Calculated properties

- BaGa2O4 (barium gallate) (C2): DFT (r2SCAN) volume 17.4 Å³ per atom
- ScGaO3 (C2/m): PBE0 volume 11.8 Å³ per atom
- Sc2Mg2Pt3 (I4/mmm): DFT (r2SCAN) volume 17.3 Å³ per atom
- ordered SrZn2Ge0.5Si1.5 (P-4m2), +1% biaxial strain in the (001) plane: DFT (r2SCAN) volume 19.7 Å³ per atom